When cubic SrPdP (P2$_{1}$3) is calculated with DFT (r2SCAN), the L* value is 71, the a* value is 1, the CIELAB b* is 8 and the C* is 8.
When the (110) surface of Y5RuCu4 (P4/mmm) (4.8 Å film) is calculated with hybrid DFT (HSE06), the calculated band gap is 0.00 eV.